We ran DFT-HSE06 on ZnCd<sub>3</sub>SSe<sub>3</sub> in P3m1 (-0.75% uniaxial strain along [1-100]) and found that its mean transverse strain ε<sub>trans</sub> is 0.250 %.

When Cu<sub>2</sub>PtSc<sub>2</sub> in I4/mmm (-1.6% uniaxial strain along [110]) is calculated with DFT-r2SCAN, the mean transverse strain ε<sub>trans</sub> is 0.443 %.